Computed values

| Compound | Space group | Method | Unit cell volume [Å³] | Number of atoms in the cell |
|---|---|---|---|---|
| orthorhombic As4BaCo4Cs | Cmmm, orthorhombic | r²SCAN | 412.4 | 20 |